{"compound": "RbCdZrF7", "space_group": "Cmcm", "system": "element: F, temperature: 800, vacancies: 0", "method": "PET-MAD, by classical dynamics", "remark": "an upper limit", "log₁₀ Dtr of F in the defect-free crystal at 800 K (uMLIP-MD, value or upper bound) [cm²/s]": -6.46, "log10 of the F-ion conductivity (or its upper bound) at 800 K in the defect-free crystal from MD with a universal machine-learning potential [S/cm]": -1.96}
{"compound": "LaThOF5", "space_group": "P-6m2", "system": "element: F, temperature: 800, vacancies: 0", "method": "PET-MAD, by classical dynamics", "remark": "an upper limit", "log₁₀ Dtr of F in the defect-free crystal at 800 K (uMLIP-MD, value or upper bound) [cm²/s]": -8.35, "log10 of the F-ion conductivity (or its upper bound) at 800 K in the defect-free crystal from MD with a universal machine-learning potential [S/cm]": -3.32}